DFT results

We ran r2SCAN+rVV10 shifted to the HSE06 gap on C$_{15}$H$_{14}$BrNO$_3$ (P$\bar{1}$, No. 2) and found that its refractive index n at 31° from [100] (λ = 589 nm) is 1.57, its real part of the refractive index at 589 nm with the electric field 33° off the b axis is 1.97 and its refractive index at 589 nm at 28° to the c axis is 2.13.
When Cs$_3$Ce$_2$ScTe$_6$ (C2/m, No. 12) is calculated with r2SCAN+rVV10 shifted to the HSE06 gap, the index of refraction at 589 nm for light polarized perpendicular to the ab-plane is 2.33, the refractive index n along [010] at λ = 589 nm is 2.48 and the RI at 589 nm (along a) is 2.48.
We ran r2SCAN shifted to the HSE06 gap on Li$_4$CaN$_2$ (I4$_1$/amd, No. 141) and found that its refractive index at 589 nm (E ⊥ c) is 2.47 and its refractive index n$_c$ at 589 nm is 2.54.
When Cs$_2$CuMnI$_6$ (I4/mmm, No. 139) is calculated with r2SCAN+U+rVV10 shifted to the HSE06 gap, the refractive index at 589 nm (E ⊥ c) is 1.61 and the refractive index n$_c$ at 589 nm is 2.04.
When Zn$_2$GaCr$_3$Se$_8$ (R$\bar{3}$m, No. 166) is calculated with r2SCAN shifted to the HSE06 gap, the refractive index at 589 nm (E ⊥ c) is 3.89 and the refractive index n$_c$ at 589 nm is 4.01.
We ran r2SCAN+rVV10 shifted to the HSE06 gap on GdI$_2$Br (C2/m, No. 12) and found that its refractive index at 589 nm at 43° to the c axis is 1.98, its refractive index n along [010] at λ = 589 nm is 2.02 and its refractive index n at 23° from [100] (λ = 589 nm) is 2.06.
We ran r2SCAN+rVV10 shifted to the HSE06 gap on C$_{18}$H$_{10}$ClN$_3$O$_3$ (P$\bar{1}$, No. 2) and found that its real part of the refractive index at 589 nm with the electric field 44° off the b axis is 1.62, its refractive index at 589 nm at 21° to the c axis is 1.83 and its refractive index n at 43° from [100] (λ = 589 nm) is 2.01.
We ran r2SCAN shifted to the HSE06 gap + SOC on Sr$_2$SeAt$_2$ (P$\bar{3}$m1, No. 164) and found that its refractive index at 589 nm (E ⊥ c) is 2.26 and its refractive index n$_c$ at 589 nm is 2.27.
We ran r2SCAN shifted to the HSE06 gap on Ca$_3$Nb$_4$O$_{12}$F$_2$ (R$\bar{3}$m, No. 166) and found that its refractive index at 589 nm (E ⊥ c) is 2.18 and its refractive index n$_c$ at 589 nm is 2.09.
When Li$_6$CrBr$_8$ (I4/mmm, No. 139) is calculated with r2SCAN+U shifted to the HSE06 gap, the refractive index at 589 nm (E ⊥ c) is 1.84 and the refractive index n$_c$ at 589 nm is 1.82.
We ran r2SCAN shifted to the HSE06 gap on Ho$_2$Be$_2$GeO$_7$ melilite and found that its refractive index at 589 nm (E ⊥ c) is 1.86 and its refractive index n$_c$ at 589 nm is 1.83.
We ran r2SCAN shifted to the HSE06 gap on Ca$_4$CrN$_4$ (P$\bar{1}$, No. 2) and found that its refractive index n at 8° from [100] (λ = 589 nm) is 2.52, its index of refraction at 589 nm for light polarized almost perpendicular to the ac-plane is 2.96 and its refractive index at 589 nm at 8° to the c axis is 3.19.